First-principles data

orthorhombic InMnYTe<sub>3</sub> (Cmcm) by HSE06 => theoretical E<sub>gap</sub> 1.47 eV
orthorhombic NbYN<sub>2</sub> (Pnma), point defect Vac<sub>Nb</sub><sup>0</sup>, supercell size: 32 atoms by OFR2 => near-Fermi-level density of states (DOS, window half-width ≈ 0.4 eV) 0.281 states/eV per atom
cubic Co<sub>16</sub>Zr<sub>6</sub>Si<sub>7</sub> (Fm-3m) by r2SCAN => shortest Co–Si distance 2.33 Å, shortest Zr–Co distance 2.74 Å
monoclinic InIrLa<sub>4</sub> (C2/c) by r2SCAN => La 5d projected DOS at the Fermi level (states/eV per La atom) 0.74, La 4f projected DOS at the Fermi level (states/eV per La atom) 0.079, Ir 5d projected DOS at the Fermi level (states/eV per Ir atom) 0.19, In 5s projected DOS at the Fermi level (states/eV per In atom) 0.029, In 5p projected DOS at the Fermi level (states/eV per In atom) 0.40
orthorhombic AgNO<sub>2</sub> (Imm2) by GW (G₀W₀@r2SCAN) => theoretical direct band gap 3.75 eV, Z factor at the valence band edge 0.74, CBM quasiparticle weight Z 0.75, theoretical E<sub>g</sub>^SOC 3.24 eV, theoretical minimum vertical band gap in the presence of SOC 3.74 eV
tetragonal CoFe<sub>4</sub>V<sub>5</sub> (P4/mmm) by r2SCAN => CIELAB lightness L* 77, CIELAB red-green coordinate a* 0.00, CIE b* -2, CIELAB chroma C* 2
orthorhombic InBa (Cmcm), (110) surface, Ba-terminated, with In, Ba and In beneath by r2SCAN => work function Φ 2.39 eV
trigonal Np<sub>2</sub>ZnBa<sub>3</sub>O<sub>9</sub> (P-3m1) by r2SCAN => net magnetic moment μ 0.00 μB/atom
tetragonal Mn<sub>2</sub>WTa<sub>3</sub> (P4/mmm) by r2SCAN => shortest Ta–Mn distance 2.66 Å, shortest Ta–W distance 2.76 Å
SrPtAl6 (P4/mmm), Cu substituting for Pt, 1 in 4 by PBEsol => substitution energy E<sub>sub</sub> 2.26 eV
tetragonal RhVZr<sub>2</sub> (P4/mmm) by r2SCAN => formation energy per atom -0.37 eV/atom
bilayer TaNi<sub>2</sub>TeSe by r2SCAN+rVV10 => out-of-plane interlayer force constant per unit area 53.8 GPa/nm, shear stiffness K<sub>s</sub> 14.4 GPa/nm, z<sub>min</sub>(upper-layer nuclei) − z<sub>max</sub>(lower-layer nuclei) 3.283 Å
P42/mnm GeO2(101) on P63/mmc BN(0001) by r2SCAN+rVV10 => ideal work of separation 0.361 J/m2, shortest interatomic distance across the interface 2.91 Å, dipole-induced potential shift at the interface 0.181 eV
tetragonal Rh<sub>2</sub>CoFe (P4/mmm) by r2SCAN => free-carrier plasma frequency 5.81 eV, √⟨v_F²⟩ 5.51 ×10⁵ m/s, ρ<sub>0</sub> × λ 9.98 ×10⁻¹⁶ Ω m², minimum plasma energy ħω_p 5.76 eV, ħω_p (max) 5.92 eV, product of resistivity and electron mean free path along the most favourable axis 9.01 ×10⁻¹⁶ Ω m²
RbLiHgF6 (P312) by WC (remark: doubtful: a missing or small moment may come from starting with too little spin, or none) => minimum optical phonon frequency ω<sub>min</sub> at the Γ point (imaginary modes negative) 57.30 cm-1
K2AgNbS4 (Fddd) by r2SCAN and r2SCAN+rVV10 (remark: has imaginary modes) => electronic part of the relative permittivity (ε<sub>el</sub>) 4.23, refractive index 2.06, birefringence magnitude 0.300, R (below E<sub>g</sub>) 0.120, α<sub>e</sub> 26.7 Å³ per formula unit, highest polar LO phonon frequency 448 cm-1